{"compound": "CaCrTeO6", "space_group": "P-31c", "method": "r2SCAN", "electric field gradient V_zz at Ca [×10²¹ V/m²]": 1.57, "EFG asymmetry parameter η at the Ca site": 0.80, "absolute value of eQV_zz/h at the calcium nucleus [MHz]": 1.55, "highest ν_NQR(Ca) [MHz]": 0.309, "electric field gradient V_zz at Cr [×10²¹ V/m²]": -8.23, "EFG asymmetry parameter η at the Cr site": 0.06}
{"compound": "monoclinic C9H16N2O7S", "space_group": "P2_1, no. 4", "method": "r2SCAN+rVV10", "electric field gradient V_zz at S [×10²¹ V/m²]": -1.06, "EFG asymmetry parameter η at the S site": 0.78, "absolute value of eQV_zz/h at the sulfur nucleus [MHz]": 1.78, "highest ν_NQR(S) [MHz]": 0.974}
{"compound": "orthorhombic Fe5NiAl6", "space_group": "Cmmm, no. 65", "method": "r2SCAN", "electric field gradient V_zz at Ni [×10²¹ V/m²]": 2.94, "EFG asymmetry parameter η at the Ni site": 0.41, "absolute value of eQV_zz/h at the nickel nucleus [MHz]": 11.5, "highest ν_NQR(Ni) [MHz]": 5.91}
{"compound": "tetragonal Sr2SiO3Cl2", "space_group": "I4/m, no. 87", "method": "r2SCAN", "electric field gradient V_zz at Sr [×10²¹ V/m²]": 8.25, "EFG asymmetry parameter η at the Sr site": 0.57, "absolute value of eQV_zz/h at the strontium nucleus [MHz]": 60.9, "highest ν_NQR(Sr) [MHz]": 9.87, "electric field gradient V_zz at Si [×10²¹ V/m²]": -4.77, "EFG asymmetry parameter η at the Si site": 0.44}